Computed values

Task: estimate the DFT (PBEsol) result for hexagonal FeCo (space group P-6m2).
Answer: conventional cell volume (2 atoms) 19.63 Å³

Task: estimate the SevenNet-l3i5 (machine-learned potential) result for elpasolite Rb2KGaF6.
Answer: conventional cell volume (40 atoms) 721.3 Å³ and volume per atom 18.03 Å³

Task: estimate the MACE-MPA-0+D3(BJ) (machine-learned potential) result for monoclinic Hg4TeSO8 (space group P2).
Answer: conventional cell volume (Z = 1) 263.0 Å³

Q: What does r2SCAN meta-GGA give for cubic ZrW (space group Fd-3m)?
A: The conventional cell volume (96 atoms) is 1925 Å³.

Task: estimate the r2SCAN+rVV10 result for triclinic C20H42S2 (space group P-1).
Answer: conventional cell volume (64 atoms) 485.1 Å³ and volume per atom 7.580 Å³

Q: What does r2SCAN meta-GGA give for rhombohedral In6IrO12 (space group R-3)?
A: The conventional cell volume (hexagonal axes, 57 atoms) is 698.2 Å³.

Q: What does rev-vdW-DF2 give for tetragonal FePd2Cu (space group P4/mmm)?
A: The conventional cell volume is 53.88 Å³ and the number of atoms in the cell is 4.

Task: estimate the r2SCAN meta-GGA result for NbO2Br (space group P4/n).
Answer: conventional cell volume 684.5 Å³ and number of atoms in the cell 32

Task: estimate the SevenNet-0 (machine-learned potential) result for tetragonal Li2AgF6 (space group P4_2/mnm).
Answer: conventional cell volume (18 atoms) 213.0 Å³

Task: estimate the HSE06 hybrid DFT result for monoclinic Ca2InSbO6 (space group C2/m).
Answer: conventional cell volume (20 atoms) 252.1 Å³

Q: What does r2SCAN meta-GGA give for orthorhombic Fe2NiPt (space group Pmmm)?
A: The conventional cell volume (Z = 1) is 50.52 Å³.

Task: estimate the r2SCAN meta-GGA result for orthorhombic CuSbTe (space group Pmn2_1).
Answer: conventional cell volume 144.9 Å³, number of formula units Z 2 and volume per atom 24.15 Å³

Task: estimate the DFT-LDA result for cubic Ba2IrCuO6 (space group Fm-3m).
Answer: conventional cell volume 500.3 Å³ and number of atoms in the cell 40

Q: What does r2SCAN+rVV10 give for monoclinic KNaAl2Sb8 (space group P2_1/m)?
A: The conventional cell volume is 759.4 Å³ and the number of formula units Z is 2.

Task: estimate the r2SCAN+U+rVV10 result for orthorhombic Au8RuV7O32 (space group Cmm2).
Answer: conventional cell volume 1222 Å³ and number of atoms in the cell 96

Q: What does DFT (PBEsol) give for tetragonal Li2HgI4 (space group I-4)?
A: The conventional cell volume is 493.5 Å³, the number of atoms in the cell is 14 and the volume per atom is 35.25 Å³.